DFT (r2SCAN) run on monoclinic FeS8Ti4 (C2/m), (11-1) surface plane, 2 S termination above 2 Ti finished: site-projected magnetic moment of the outermost Fe atoms = 3.35 μB
DFT (r2SCAN) run on orthorhombic Bi2CaO8Te (Cmmm) (remark: metallic, and in good metals electrons carry most of the heat) finished: bulk-to-shear modulus ratio = 2.34, vl = 5.53 km s⁻¹, transverse elastic wave velocity vt = 2.89 km s⁻¹, average elastic wave velocity vm = 3.23 km s⁻¹, Debye characteristic temperature = 397 K, glass limit of κ_lat = 1.1 W/m·K